DFT results

According to SCAN, β1-Cu3Al (space group Fm-3m) has a N(E) within ~0.2 eV of EF of 0.252 states/eV per atom and a mean magnitude of the group velocity on the Fermi surface of 12.30 10⁵ m/s. At the hybrid DFT (HSE06) level, the (0001) surface of Ba3MnN3 (space group P63/m) (slab thickness = 13.6 Å) shows a N(E) within ~0.2 eV of EF of 0.236 states/eV per atom, a spin polarization near the Fermi level of 91.72 % and a largest single-site spin moment (m_max) of 1.822 μ_B. At the DFT (PBEsol) level, a slab cut parallel to the (100) plane of Ta4N5 (≈14-Å-thick layer) shows a N(E) within ~0.2 eV of EF of 0.300 states/eV per atom. According to mBEEF, the (100) surface of ScRhPtSn (space group I-4m2) (slab thickness = 4.2 Å) has a N(E) within ~0.2 eV of EF of 0.448 states/eV per atom. According to DFT (PBEsol), W2Co3Al (space group Cmmm) ((001)-plane biaxial strain: -2.4%) has a N(E) within ~0.2 eV of EF of 0.882 states/eV per atom, a strain energy of 20.21 meV atom⁻¹ and a mean in-plane stress σ∥ (positive = tensile) of -10.33 GPa. According to TM, Au3CuInBi (space group P3m1) (on the lattice of Ni3CuInBi) has a N(E) within ~0.2 eV of EF of 0.251 states/eV per atom. At the TM level, NbCo4Pt (space group F-43m) shows a N(E) within ~0.2 eV of EF of 1.444 states/eV per atom, a spin polarization near the Fermi level of -69.13 % and a largest single-site spin moment (m_max) of 1.465 μ_B. At the r2SCAN+rVV10 level, L21 UNi2In ((001)-plane biaxial strain: +2.4%) shows a N(E) within ~0.2 eV of EF of 1.415 states/eV per atom, a mean magnitude of the group velocity on the Fermi surface of 1.867 10⁵ m/s, a strain energy of 14.77 meV atom⁻¹ and a mean in-plane stress σ∥ (positive = tensile) of 5.919 GPa. According to DFT (PBEsol), AuHg4 (space group I4/mmm) has a N(E) within ~0.2 eV of EF of 0.401 states/eV per atom. At the LAK level, ordered AgGaS1.5Te0.5 (space group P3m1) (with the lattice vectors of In2Ga2S3Te) shows a N(E) within ~0.2 eV of EF of 0.402 states/eV per atom. According to BEEF-vdW, IrPtCuAl3 (space group Pmm2) has a N(E) within ~0.2 eV of EF of 0.529 states/eV per atom. At the TASK level, the (110) surface of Sc3Hf4Zr4 (space group Immm) (slab thickness = 7.7 Å) shows a N(E) within ~0.2 eV of EF of 1.371 states/eV per atom.